Q: What does r²SCAN give for Ga3In2Bi5 in I-4m2, #119?
A: The cell volume V is 692.3 Å³ and the number of formula units Z is 2.

Task: estimate the r²SCAN result for AuSb in Cmcm, #63.
Answer: unit cell volume (8 atoms) 199.5 Å³ and volume per atom 24.94 Å³

Q: What does rVV10 give for PdSe6I2 in P-1, #2?
A: The volume of the unit cell is 263.1 Å³, the number of atoms in the cell is 9 and the volume per atom is 29.23 Å³.

Task: estimate the PET-MAD-S 1.6 (machine-learned potential) result for ScInN2 in P3m1, #156.
Answer: unit cell volume 59.86 Å³, number of atoms in the cell 4 and volume per atom 14.96 Å³

Q: What does GGA-PBE give for matlockite-type LaOCl?
A: The cell volume V is 119.4 Å³ and the number of atoms in the cell is 6.

Task: estimate the r2SCAN+rVV10 result for Cu2MnSiTe4 in I-42m, #121.
Answer: volume of the unit cell (16 atoms) 429.3 Å³ and volume per atom 26.83 Å³

Q: What does r²SCAN give for Sr5Al6 in P-6m2, #187?
A: The unit-cell volume (11 atoms) is 318.4 Å³.

Task: estimate the GGA-PBEsol result for AgCuAl6 in Fm-3m.
Answer: unit cell volume 499.6 Å³, number of atoms in the cell 32 and volume per atom 15.61 Å³

Q: What does revTPSS give for InF3 in R-3c, #167?
A: The unit-cell volume (hexagonal axes, Z = 6) is 390.5 Å³.

Task: estimate the GGA-PBEsol result for LiHTaNbO6 in R3, #146.
Answer: unit cell volume (hexagonal axes, 30 atoms) 287.4 Å³

Q: What does HSEsol give for Ga2TiO5 in Cmcm, #63?
A: The unit cell volume (Z = 4) is 345.9 Å³.

Q: What does GGA-PBEsol give for CoPtPd4Ni2 in R3m, #160?
A: The volume of the conventional unit cell (hexagonal axes) is 318.3 Å³ and the number of atoms in the cell is 24.

Q: What does r²SCAN give for Pd2C in Cmcm?
A: The unit cell volume is 1243 Å³ and the number of atoms in the cell is 96.

Task: estimate the r²SCAN result for NaLiS in P4/nmm, #129.
Answer: conventional cell volume 104.5 Å³ and number of atoms in the cell 6

Task: estimate the r²SCAN result for YBiS in P4/nmm, #129.
Answer: volume of the unit cell (Z = 2) 153.6 Å³

Task: estimate the r²SCAN result for YHfPd4Al2 in P-6m2, #187.
Answer: unit cell volume (8 atoms) 142.2 Å³ and volume per atom 17.78 Å³

Q: What does r2SCAN-L give for MgHg3Se3Te in Amm2?
A: The conventional cell volume is 491.7 Å³ and the number of formula units Z is 2.

Q: What does r2SCAN+SOC give for Mo3W5 in Pmm2, #25?
A: The volume of the conventional unit cell is 128.4 Å³ and the number of formula units Z is 1.

Task: estimate the PET-OMat-S (machine-learned potential) result for InGaAl2P3As in Cm, #8.
Answer: volume of the unit cell 364.0 Å³ and number of formula units Z 2

Q: What does r²SCAN give for In2PAs in P4/mmm, #123?
A: The unit cell volume is 87.57 Å³ and the number of formula units Z is 1.

Task: estimate the PET-OMAD-S+D3(BJ) (machine-learned potential) result for CdBe3SSe3 in R3m, #160.
Answer: unit cell volume (hexagonal axes) 436.0 Å³ and number of formula units Z 3

Q: What does r²SCAN give for Ba(ClO4)2 in Fddd?
A: The unit cell volume (88 atoms) is 1227 Å³ and the volume per atom is 13.94 Å³.

Q: What does optB88-vdW give for BaIrRhP2 in I-4m2, #119?
A: The volume of the conventional unit cell (Z = 2) is 201.8 Å³.

Task: estimate the GGA-PBEsol result for CaMn2S3 in P-3m1.
Answer: unit-cell volume (Z = 1) 109.0 Å³

Task: estimate the PBE+U result for BaSrTi2O6 in I4mm, #107.
Answer: volume of the conventional unit cell 255.5 Å³ and number of atoms in the cell 20

Task: estimate the GGA-PBEsol result for La2PdPt3Ga3Al3 in P3m1, #156.
Answer: cell volume V 217.6 Å³ and number of formula units Z 1

Task: estimate the WC result for BaPdGaSi2 in I4mm.
Answer: unit cell volume (Z = 2) 203.3 Å³

Task: estimate the r²SCAN result for LiSrNbO4 in I-4.
Answer: unit cell volume (Z = 2) 203.7 Å³

Task: estimate the r²SCAN result for 1T-CrSe2.
Answer: cell volume V (3 atoms) 62.55 Å³

Task: estimate the HSE result for Mg2Zn2S3Se in P3m1, #156.
Answer: unit cell volume 177.3 Å³ and number of formula units Z 1

Q: What does HSE give for Co2Ir4GaAl in P4/mmm, #123?
A: The cell volume V is 106.9 Å³ and the number of formula units Z is 1.

Q: What does PW91 give for MgCd4Se3Te2 in R3m, #160?
A: The cell volume (hexagonal axes) is 955.1 Å³ and the number of atoms in the cell is 30.